We ran EAM (force field) on intermetallic Mo₆PtCu (space group #200) and found that its minimum optical phonon frequency ω_min at the Γ point (imaginary modes negative) is 104.9 cm-1.
We ran r2SCAN+rVV10 on the magnesium bismuth antimonide Mg₃BiSb (space group #11) and found that its bulk modulus is 28 GPa.